formula & space group & case & method & result \\
\hline
BiAu2Dy5 & I4/mcm & - & r²SCAN & maximum ρλ over the transport axes 29.3 ×10⁻¹⁶ Ω m² \\
TlInF3 & I4/mmm & - & r²SCAN & average volume per atom 18.6 Å³/atom \\
CuBS2 & P21/c & hydrogen in an interstitial position (H_i) & the study of a defect (r²SCAN+rVV10, against HSE06's band edges) & formation energy of interstitial H⁺ with the Fermi level at the valence band maximum 0.53 eV; defect formation energy at mid-gap under the most favorable growth conditions 0.69 eV \\
Nb2Ca2O7 & C2/m & valence-band holes & r²SCAN with spin–orbit coupling & S (600 K, doping 1e+18 cm⁻³) 838 uV/K; S (600 K, doping 1e+19 cm⁻³) 639 uV/K; S (600 K, doping 1e+20 cm⁻³) 441 uV/K; S (600 K, doping 1e+21 cm⁻³) 247 uV/K \\
NbTeO5 & P1 & - & r²SCAN & energy separation ΔE to the next valence band 0.43 eV \\
MgSe0.378Te0.622 & F-43m & random solid solution & r²SCAN+rVV10 & mean nearest-neighbour Mg–Te distance 2.77 Å; mean nearest-neighbour Mg–Se distance 2.60 Å \\
LiMnF6 & R-3 & - & r²SCAN+rVV10 & mass density 3.42 g/cc; ΔE vs. competing phases -4 meV atom⁻¹; cohesive energy 3.80 eV/atom; DOS(EF) 0.28 per eV per atom \\
Ga2Ru3Ta3 & R3m & - & PET-MAD-S 1.6 (machine-learned potential) & lowest optical-branch frequency at the BZ center (negative for an imaginary mode) 84.37 cm⁻¹ \\